DFT results

Cs₂HgTaBr₆ (Pmmn) by r²SCAN+rVV10 → principal component of the electric field gradient at the cesium site 5.01 ×10²¹ V/m², η_Q(Cs) 0.27, magnitude of C_Q(Cs) 0.415 MHz, highest NQR transition frequency for Cs 0.088 MHz, principal component of the electric field gradient at the tantalum site 25.7 ×10²¹ V/m²
AgMnIO₆ (P312) by r²SCAN → principal component of the electric field gradient at the iodine site 3.16 ×10²¹ V/m², η_Q(I) 0.07, magnitude of C_Q(I) 52.6 MHz, highest NQR transition frequency for I 15.8 MHz, principal component of the electric field gradient at the oxygen site 12.0 ×10²¹ V/m², η_Q(O) 0.89
AgBiMo₄O₁₄ (I4) by r²SCAN → principal component of the electric field gradient at the silver site 7.27 ×10²¹ V/m², η_Q(Ag) 0.00, principal component of the electric field gradient at the bismuth site 5.33 ×10²¹ V/m², η_Q(Bi) 0.00, magnitude of C_Q(Bi) 54.4 MHz, highest NQR transition frequency for Bi 9.06 MHz
La₃YSc₃Se₈ (R3̄m) by r²SCAN+rVV10 → principal component of the electric field gradient at the lanthanum site -2.46 ×10²¹ V/m², η_Q(La) 0.45, magnitude of C_Q(La) 12.2 MHz, highest NQR transition frequency for La 2.57 MHz, principal component of the electric field gradient at the yttrium site 0.40 ×10²¹ V/m², η_Q(Y) 0.00